Within HSE, a (10-10) slab of Sn6SiO8 (P6_3mc) (outermost layer Sn, subsurface O, from the bulk band edges) is found to have a surface electron affinity (EA) of 3.14 eV.

The (01-11) surface of Sr3HfTi2O9 (P-3m1) (ending in HfTi2O6 over Sr3O3, from the bulk band edges) was studied in HSE, where its surface electron affinity (EA) equals 2.94 eV.

Within HSE, a (1 1 -1) slab of AgTiO(AsO4) (C2/c) (outermost layer Ag, subsurface O, from the bulk band edges) is found to have a surface electron affinity (EA) of 4.66 eV.

In the lab, Al2O3 (amorphous) shows a surface electron affinity of 3 eV. Within r²SCAN, a (2 0 -1) slab of theta-Al2O3 (outermost layer Al, subsurface O, from the bulk band edges) is found to have a surface electron affinity (EA) of 2.74 eV.

Within HSE, a (11-20) slab of NaBS2 (R-3c) (outermost layer Na2S, subsurface S, from the bulk band edges) is found to have a surface electron affinity (EA) of 1.58 eV.

Within HSE, a (1 1 0) slab of Ru2Si3 (Pbcn) (outermost layer Si, subsurface Si and 2 Ru, from the bulk band edges) is found to have a surface electron affinity (EA) of 3.85 eV.

Within GGA-PBEsol, a (11-20) surface slab of ScCuO2 (about 10 Å thick, with In for the outermost Sc) is found to have an electron affinity (EA) of 3.56 eV.

A (0001) slab of As2Te2Se (R-3m) (outermost layer Te, subsurface As, from the bulk band edges) was studied in HSE, where its surface electron affinity (EA) equals 4.12 eV.

An isolated sheet of ordered PbSe0.5Te0.5 was studied in HSE (remark: doubtful), where its electron affinity (EA) equals 3.21 eV.

A (11-20) slab of CsCaSbCl6 (P312) (10.5 Å film) was studied in HSE12, where its surface electron affinity (EA) equals 3.05 eV.

Within HISS+SOC, a (0 1 0) slab of BeGeN2 (Pna2_1) (11.8 Å film) is found to have a surface electron affinity (EA) of 2.68 eV.

A (10-10) slab of BaIrSbO6 (P312) (outermost layer half a plane of BaO2, subsurface Sb, from the bulk band edges) was studied in HSE, where its surface electron affinity (EA) equals 3.90 eV.

Within HSEsol, a (1 0 0) slab of KNaEuNbO5 (P4/nmm) (5.6 Å film) is found to have a surface electron affinity (EA) of 2.59 eV.

Within rev-vdW-DF2, a sheet of Hf3Ti2S2Se8 (C2/m) (2 layers) is found to have a surface electron affinity (EA) of 5.58 eV.

The (01-1) surface of NH4Zn4(NH3)(PO4)3 (P-1) (ending in H (out of H2O) over O, HO (out of H2O) and N, from the bulk band edges) was studied in HSE, where its surface electron affinity (EA) equals 1.92 eV.

A (1 1 0) slab of C-type Tm2O3 (outermost layer TmO2, subsurface O, 2 Tm, O, TmO2, Tm, 3 O, 2 Tm, 3 O, Tm, TmO2, O, 2 Tm, O, TmO2, Tm and 3 O, from the bulk band edges) was studied in r²SCAN (remark: 4f levels left out), where its surface electron affinity (EA) equals 0.85 eV.